Computed values

Crystal & Symmetry & Functional & Remark & Result \\
\hline
LiZn(CO3)(OH) & Pmn21, no. 31 & r²SCAN & signs depend on the cell's orientation & ions' part of the Pockels coefficient (r33) -1.95 pm/V; ions' part of the Pockels coefficient (r51) -2.02 pm/V; ions' part of the Pockels coefficient (r42) 0.71 pm/V; ions' part of the Pockels coefficient (r13) -0.32 pm/V; ions' part of the Pockels coefficient (r23) -0.70 pm/V \\
cristobalite-type boron phosphate & I-4, no. 82 & r²SCAN & signs depend on the cell's orientation & ions' part of the Pockels coefficient (r63) -0.06 pm/V; ions' part of the Pockels coefficient (r41) -0.07 pm/V; ions' part of the Pockels coefficient (r13) -0.35 pm/V; ions' part of the Pockels coefficient (r51) -0.23 pm/V \\
alpha′-gallium(III) sulfide & Cc, no. 9 & r²SCAN & signs depend on the cell's orientation & ions' part of the Pockels coefficient (r33) 1.71 pm/V; ions' part of the Pockels coefficient (r13) -1.64 pm/V; ions' part of the Pockels coefficient (r51) -0.45 pm/V; ions' part of the Pockels coefficient (r23) -0.40 pm/V; ions' part of the Pockels coefficient (r42) -0.36 pm/V; ions' part of the Pockels coefficient (r31) -0.99 pm/V \\
Na4MgSi2Se6 & C2 & r²SCAN & signs depend on the cell's orientation & ions' part of the Pockels coefficient (r22) -0.09 pm/V; ions' part of the Pockels coefficient (r61) 0.41 pm/V; ions' part of the Pockels coefficient (r32) -0.04 pm/V; ions' part of the Pockels coefficient (r41) -0.24 pm/V; ions' part of the Pockels coefficient (r52) 0.25 pm/V; ions' part of the Pockels coefficient (r43) 0.14 pm/V \\